DFT results

Formula	Space group	Functional	Result
La3Ru4Fe4B6	Fmm2	PBEsol	conventional cell volume (68 atoms) 867.1 Å³
cubic Ag1 Br6 Cs2 Y1	Fm3̄m, no. 225	PBEsol	conventional cell volume (Z = 4) 1365 Å³; volume per atom 34.13 Å³
rhombohedral C2 Hf1 Zr1	R3m, no. 160	CHGNet 0.3.0 (machine-learned potential)	conventional cell volume (hexagonal axes) 388.2 Å³; number of formula units Z 6
tetragonal C1 N1 O2 Ti4	P4/mmm, no. 123	MACE-MPA-0 (machine-learned potential)	conventional cell volume (16 atoms) 157.3 Å³
tetragonal Bi1 Pt8 Sc2	P4/mmm, no. 123	PBEsol	conventional cell volume 185.7 Å³; number of formula units Z 1; volume per atom 16.88 Å³
LuCo2In	Pmma	PET-OMat-S (machine-learned potential)	conventional cell volume (8 atoms) 138.0 Å³; volume per atom 17.25 Å³
tetragonal Nb1 Ni1 Ru2	P4/mmm, no. 123	PBEsol	conventional cell volume (4 atoms) 53.95 Å³
trigonal Al1 As3 In5 P3	P3m1, no. 156	PBEsol	conventional cell volume (12 atoms) 310.1 Å³; volume per atom 25.84 Å³
cubic K1 Mg1 P1	P2₁3, no. 198	HSEsol	conventional cell volume (Z = 4) 324.4 Å³
tetragonal La1 Mg1 N3 Ni1	P4/nmm, no. 129	r2SCAN	conventional cell volume (12 atoms) 160.8 Å³
tetragonal Ir1 Pt1 Sc1 Sn1	I4̄m2, no. 119	PBEsol	conventional cell volume 132.8 Å³; number of atoms in the cell 8
NaBaAs	P63/mmc	HSEsol	conventional cell volume (6 atoms) 175.9 Å³; volume per atom 29.31 Å³